r²SCAN predicts that MgAg6Sn2 in P42/mnm has a bare conduction-electron plasma energy Ep of 5.60 eV, a minimum Drude plasma frequency over polarization directions of 5.51 eV, a lowest plasmon excitation energy of 9.43 eV, a localized surface plasmon resonance quality factor −ε1/ε2 at 633 nm of 0.78, a solar absorptance αs (opaque) of 27 % and a visible light transmittance of a 10 nm film of 23 %.